Simulation summary

r2SCAN meta-GGA gives Cu1 S2 V1 in R3m a C11 of 150 GPa, a C12 of 32.6 GPa, a C13 of 61.1 GPa, a C33 of 268 GPa, a C44 of 50.8 GPa and a C14 of 10.8 GPa. r2SCAN meta-GGA predicts that Pd1 Ti1 Zr6 in I4/mmm has a C11 of 147 GPa, a C12 of 83.8 GPa, a C13 of 83.5 GPa, a C33 of 115 GPa, a C44 of 51.3 GPa and a C66 of 49.4 GPa. r2SCAN+rVV10 predicts that C₁₂H₃₂Br₂CoO₁₀ in P-1 has a C11 of 29.0 GPa, a C12 of 8.3 GPa, a C13 of 12.0 GPa, a C22 of 26.6 GPa, a C23 of 9.0 GPa and a C33 of 27.6 GPa. r2SCAN meta-GGA predicts that Sc5 Se2 Si2 in Cmce has a C11 of 168 GPa, a C12 of 48.7 GPa, a C13 of 51.8 GPa, a C22 of 181 GPa, a C23 of 26.3 GPa and a C33 of 183 GPa. r2SCAN meta-GGA predicts that V4Ge2CN in P-3m1 has a C11 of 277 GPa, a C12 of 120 GPa, a C13 of 93.9 GPa, a C33 of 220 GPa, a C44 of 131 GPa and a C14 of -0.9 GPa. r2SCAN meta-GGA gives Cr3 Zr1 in R-3m a C11 of 189 GPa, a C12 of 29.6 GPa, a C13 of 41.1 GPa, a C33 of 158 GPa, a C44 of 38.6 GPa and a C14 of 1.4 GPa. r2SCAN+U predicts that Ba1 F7 Fe2 in P-1 has a C44 of 33.1 GPa, a C55 of 29.7 GPa, a C66 of 29.2 GPa, a C14 of -4.0 GPa, a C15 of 1.2 GPa and a C16 of 4.5 GPa. r2SCAN+rVV10 gives LiCd2AlTe4 in I-4 a C11 of 49.3 GPa, a C12 of 32.2 GPa, a C13 of 30.6 GPa, a C33 of 48.9 GPa, a C44 of 18.4 GPa and a C66 of 21.5 GPa. r2SCAN meta-GGA gives B2 C1 Sc1 in Pbam a C44 of 131 GPa, a C55 of 114 GPa and a C66 of 203 GPa. r2SCAN+rVV10 gives Ca2 Sb4 Sc1 Zr1 in P2/m a C11 of 90.3 GPa, a C12 of 31.2 GPa, a C13 of 47.2 GPa, a C22 of 90.4 GPa, a C23 of 47.4 GPa and a C33 of 81.5 GPa. r2SCAN meta-GGA predicts that Al2 Cu1 Rh4 Sc1 in P4/mmm has a C11 of 322 GPa, a C12 of 121 GPa, a C13 of 140 GPa, a C33 of 306 GPa, a C44 of 98.1 GPa and a C66 of 78.5 GPa. r2SCAN+rVV10 predicts that As4 Si1 Sr4 in P4₂/nmc has a C11 of 85.9 GPa, a C12 of 36.8 GPa, a C13 of 24.7 GPa, a C33 of 87.9 GPa, a C44 of 25.8 GPa and a C66 of 42.9 GPa. r2SCAN meta-GGA predicts that Ag2 Ba1 F8 Zr1 in P2/m has a C44 of 9.5 GPa, a C55 of 12.8 GPa, a C66 of 13.2 GPa, a C15 of -7.9 GPa, a C25 of -7.1 GPa and a C35 of -13.0 GPa. r2SCAN+rVV10 gives La2 Sc1 Te6 Y3 in C2/m a C11 of 143 GPa, a C12 of 23.6 GPa, a C13 of 30.1 GPa, a C22 of 97.0 GPa, a C23 of 74.4 GPa and a C33 of 92.3 GPa. r2SCAN meta-GGA predicts that SrAgF4 in I41/a has a C11 of 127 GPa, a C12 of 92.3 GPa, a C13 of 31.2 GPa, a C33 of 41.4 GPa, a C44 of 14.1 GPa and a C66 of 42.0 GPa. r2SCAN meta-GGA predicts that Co1 Pt1 Rh1 V1 in Pmmm has a C11 of 358 GPa, a C12 of 152 GPa, a C13 of 162 GPa, a C22 of 269 GPa, a C23 of 153 GPa and a C33 of 347 GPa. r2SCAN+rVV10 predicts that Nb2 S9 in P-1 has a C24 of 10.3 GPa, a C25 of 7.1 GPa, a C26 of 9.2 GPa, a C34 of 13.9 GPa, a C35 of 12.5 GPa and a C36 of 5.0 GPa. r2SCAN+rVV10 predicts that C₁₄H₂₆N₂O₈ in C2 has a C11 of 58.9 GPa, a C12 of 12.9 GPa, a C13 of 17.2 GPa, a C22 of 26.8 GPa, a C23 of 13.1 GPa and a C33 of 37.4 GPa. r2SCAN meta-GGA gives Al1 Fe2 Pd6 in Fmmm a C44 of 85.7 GPa, a C55 of 39.8 GPa and a C66 of 86.2 GPa. r2SCAN meta-GGA predicts that La1 Nb1 O6 Ti1 in C2 has a C11 of 182 GPa, a C12 of 73.9 GPa, a C13 of 99.9 GPa, a C22 of 222 GPa, a C23 of 128 GPa and a C33 of 230 GPa. r2SCAN+rVV10 predicts that BaSrGaGeN in P21/m has a C11 of 84.4 GPa, a C12 of 25.0 GPa, a C13 of 32.9 GPa, a C22 of 123 GPa, a C23 of 21.1 GPa and a C33 of 83.9 GPa. r2SCAN meta-GGA gives Fe2 Ga1 Ru1 in F-43m a C11 of 216 GPa, a C12 of 187 GPa and a C44 of 104 GPa. r2SCAN meta-GGA gives CaRh2P2 in I4/mmm a C11 of 233 GPa, a C12 of 95.3 GPa, a C13 of 103 GPa, a C33 of 246 GPa, a C44 of 80.5 GPa and a C66 of 97.1 GPa. r2SCAN+rVV10 predicts that Ge1 Se4 Sn1 Sr2 in P2/m has a C46 of 17.8 GPa.